Computed values

DFT (PBEsol) predicts that B20 CoSi (P213, No. 198) has a unit cell volume (Z = 4) of 84.58 Å³.